According to SCAN+rVV10, F6RuTl (#166) (remark: other calculations of this phase find no net moment) has a net magnetic moment of 3.00 μB per formula unit. According to rev-vdW-DF2, orthorhombic gadolinium aluminate (remark: in its own antiferromagnetic order) has a magnetic moment of 0.00 μB/formula unit. According to DFT-r2SCAN, CoFe6Mn3Ni6 (#107) (remark: another spin order may be lower) has a total spin moment per formula unit of 33.49 μB. At the DFT-r2SCAN level, Ge3Os2Ta3V (#46) shows a magnetic moment per formula unit of 0.00 μB.